Task: estimate the r²SCAN result for the (10-11) surface plane of rhombohedral ZrSc3O in R3m, no. 160.
Answer: surface energy per unit area 1.47 J/m2

Task: estimate the r²SCAN result for the (2 1 0) surface plane of cubic PtSbS in P2_13, no. 198 (S-terminated, with S and 2 Pt beneath).
Answer: surface energy per unit area 0.64 J/m2

Task: estimate the r²SCAN result for the (100) surface of NaCuSe2 in Pnnm.
Answer: surface energy per unit area 0.31 J/m2

In the lab, B2O3 (phase not stated) shows a mean surface energy of 0.096 J/m² (solid).
Task: estimate the r²SCAN+rVV10 result for the (0 1 0) surface plane of β-diboron trioxide.
Answer: surface energy per unit area 0.83 J/m2